Calculated properties

When Ti2Se [P6_3/mmc, no. 194] (constrained to the Ti2Te lattice) is calculated with HSE06, the calculated band gap is 0.00 eV.